Cu5Ga2Ni (Pbam, #55); DFT (r2SCAN); width of hyperbolic range: 0.00 eV; mean interband ε2 from 800 to 2500 nm: 29
Zn2Ga7Al2 (C2/m); DFT (r2SCAN); width of hyperbolic range: 0.00 eV; mean interband ε2 from 800 to 2500 nm: 110
Sc4Se3Zn (Cmmm, #65); DFT (r2SCAN); width of hyperbolic range: 0.00 eV; mean interband ε2 from 800 to 2500 nm: 24
Al8La3Mg3 (Immm, #71); DFT (r2SCAN); width of hyperbolic range: 0.00 eV; mean interband ε2 from 800 to 2500 nm: 42
BFe4Gd (P6/mmm, #191); DFT (r2SCAN); width of hyperbolic range: 0.00 eV; mean interband ε2 from 800 to 2500 nm: 36
Pd2Sc3 (P4/mbm, #127); DFT (r2SCAN); width of hyperbolic range: 0.00 eV; mean interband ε2 from 800 to 2500 nm: 46
IrPtZn5 (P4/mmm); DFT (r2SCAN); width of hyperbolic range: 0.00 eV; mean interband ε2 from 800 to 2500 nm: 31
La3SSe2 (I4/mmm, #139); r2SCAN+rVV10; width of hyperbolic range: 0.00 eV; mean interband ε2 from 800 to 2500 nm: 5.6
Ag5Sc4Y (P4/mmm, #123); DFT (r2SCAN); width of hyperbolic range: 0.00 eV; mean interband ε2 from 800 to 2500 nm: 22
tantalum dioxide (I41/amd, #141); DFT (r2SCAN); width of hyperbolic range: 1.47 eV; mean interband ε2 from 800 to 2500 nm: 0.86
Nd3Pt2 (R-3); DFT (r2SCAN); width of hyperbolic range: 0.00 eV; mean interband ε2 from 800 to 2500 nm: 43
Mg3Ga2Sn (P4/mmm); DFT (r2SCAN); width of hyperbolic range: 0.00 eV; mean interband ε2 from 800 to 2500 nm: 25
protactinium (I4/mmm, #139); DFT (r2SCAN); width of hyperbolic range: 0.00 eV; mean interband ε2 from 800 to 2500 nm: 66
Sc3Pd2Al (P4/mmm); DFT (r2SCAN); width of hyperbolic range: 0.00 eV; mean interband ε2 from 800 to 2500 nm: 29
Mg2ZnAl9 (P4/mmm); DFT (r2SCAN); width of hyperbolic range: 0.00 eV; mean interband ε2 from 800 to 2500 nm: 62
GeMn3Si2Ti3 (P-62m, #189); DFT (r2SCAN); width of hyperbolic range: 0.00 eV; mean interband ε2 from 800 to 2500 nm: 29